Q: What does RPBE give for AlN (F-43m)?
A: The unit cell volume is 86.96 Å³ and the number of formula units Z is 4.

Q: What does WC give for NiBiIn4 (P4/mmm)?
A: The unit cell volume is 150.2 Å³ and the number of atoms in the cell is 6.

Task: estimate the r²SCAN+U+rVV10 result for Cl<sub>4</sub>MoNa<sub>2</sub> (P4/mmm, #123).
Answer: unit cell volume (7 atoms) 169.3 Å³

Task: estimate the r²SCAN+U result for K<sub>2</sub>Mn<sub>2</sub>O<sub>9</sub>Se<sub>2</sub> (R3m, #160).
Answer: unit cell volume (hexagonal axes, 45 atoms) 620.1 Å³ and volume per atom 13.78 Å³

Task: estimate the SCAN result for CrAl2Ga2 (Fmmm).
Answer: unit cell volume (Z = 4) 352.8 Å³ and volume per atom 17.64 Å³

Task: estimate the PBEsol result for Cd<sub>3</sub>Hg<sub>2</sub>S<sub>4</sub>Te (R3m, #160).
Answer: unit cell volume (hexagonal axes) 799.3 Å³ and number of atoms in the cell 30

Task: estimate the r²SCAN+rVV10 result for Ag<sub>2</sub>S<sub>2</sub>SeSn (Imm2, #44).
Answer: unit cell volume 301.4 Å³ and number of atoms in the cell 12

Task: estimate the PBEsol result for AuBi<sub>2</sub>Pd<sub>3</sub>Sb<sub>6</sub> (R-3, #148).
Answer: unit cell volume (hexagonal axes, 36 atoms) 852.3 Å³ and volume per atom 23.68 Å³

Task: estimate the PBEsol result for Cd<sub>3</sub>MgSeTe<sub>3</sub> (R3m, #160).
Answer: unit cell volume (hexagonal axes) 776.0 Å³ and number of formula units Z 3

Task: estimate the BEEF-vdW result for C<sub>4</sub>V<sub>3</sub>W (P-6m2, #187).
Answer: unit cell volume (8 atoms) 77.26 Å³

Q: What does HSE06 give for Fr<sub>2</sub>I<sub>6</sub>Mn (Fm-3m, #225)?
A: The unit cell volume (36 atoms) is 1659 Å³.

Task: estimate the PBEsol result for K2IrF6 (P-3m1).
Answer: unit cell volume 132.5 Å³ and number of formula units Z 1

Task: estimate the r²SCAN+rVV10 result for Fe<sub>3</sub>Ge<sub>2</sub>Mn (P-3m1, #164).
Answer: unit cell volume (Z = 1) 73.50 Å³ and volume per atom 12.25 Å³

Q: What does r²SCAN+rVV10 give for Br<sub>2</sub>Cs<sub>2</sub>I<sub>2</sub>Pd (Pmm2, #25)?
A: The unit cell volume (7 atoms) is 312.2 Å³.

Q: What does PBEsol give for CuNa<sub>2</sub>O<sub>2</sub>Rb (I4/mmm, #139)?
A: The unit cell volume (Z = 2) is 201.6 Å³.

Task: estimate the r2SCAN result for NbNiO<sub>6</sub>V (P1, #1).
Answer: unit cell volume 102.5 Å³, number of formula units Z 1 and volume per atom 11.39 Å³